sodium hafnate (space group C2/m) was studied in r²SCAN+rVV10, where its total spin moment equals 0.00 μB per formula unit.

Within DFT (PBEsol), ScV2O6 (space group C2/m) is found to have a total spin moment of 1.00 μB per formula unit.

Ca2CrGaO5 (space group Ima2) was studied in PBE+U, where its total spin moment equals 0.00 μB per formula unit.

Within r²SCAN+U, ferric selenite (space group P6_3/m) is found to have a total spin moment of 0.00 μB per formula unit.

HoGeSi (space group Cmcm) was studied in r2SCAN meta-GGA (remark: 4f moments left out), where its total spin moment equals 0.00 μB per formula unit.

Within r2SCAN meta-GGA, NaLi3Au2In2 (space group P-4m2) is found to have a total spin moment of 0.00 μB per formula unit.

Ti4IrCo (space group P4/mmm) was studied in DFT (PBEsol) (remark: doubtful: the run may have ended in a false, metastable or unconverged electronic or spin state), where its total spin moment equals 0.00 μB per formula unit.

Within r2SCAN meta-GGA, Ca2Mg2OF6 (space group Fd-3m) is found to have a total spin moment of 0.00 μB per formula unit.

LaHfNbO5 (space group Pca2_1) was studied in r2SCAN meta-GGA, where its total spin moment equals 0.00 μB per formula unit.

SrCrO4 (space group I41/a) was studied in r²SCAN+rVV10, where its total spin moment equals 0.00 μB per formula unit.

Within r2SCAN meta-GGA, NiCo2AsTe2 (space group Cmcm) is found to have a total spin moment of 0.00 μB per formula unit.

Within r2SCAN meta-GGA, CaLu2Rh2GeSi2 (space group Cmc2_1) is found to have a total spin moment of 0.00 μB per formula unit.

NaCa3N (space group P6_3/mmc) was studied in r²SCAN+rVV10, where its total spin moment equals 0.00 μB per formula unit.

Within r²SCAN+rVV10, Cs3YF6 (space group I4/mmm) is found to have a total spin moment of 0.00 μB per formula unit.

Nb15Si4N21 (space group P3m1) was studied in r2SCAN meta-GGA, where its total spin moment equals 0.70 μB per formula unit.

Within r²SCAN+rVV10, PbBi2O4 (space group P-1) is found to have a total spin moment of 0.00 μB per formula unit.

Within LAK, Mn3FeRh2 (space group P4/mmm) (remark: another spin order may be lower) is found to have a total spin moment of 15.33 μB per formula unit.

Ta2Ir5Fe (space group Amm2) was studied in DFT (PBEsol) (remark: another spin order may be lower), where its total spin moment equals 0.67 μB per formula unit.

Within r2SCAN meta-GGA, FeCo2Pd3 (space group Cmmm) is found to have a total spin moment of 8.3 μB per formula unit.

Dy2FeN3 (space group Immm) was studied in DFT (PBEsol) (remark: 4f moments left out), where its total spin moment equals 0.00 μB per formula unit.

Within DFT (PBE), NaSrYI6 (space group P-31c) is found to have a total spin moment of 0.00 μB per formula unit.

Within r2SCAN meta-GGA, Y2Mg3P4 (space group P2/m) is found to have a total spin moment of 0.00 μB per formula unit.

FeCo3Al2 (space group P4/mmm) was studied in r2SCAN meta-GGA, where its total spin moment equals 5.24 μB per formula unit.

BiTiF6 (space group R-3) was studied in HSE06 hybrid DFT (remark: another spin order may be lower), where its total spin moment equals 1.00 μB per formula unit.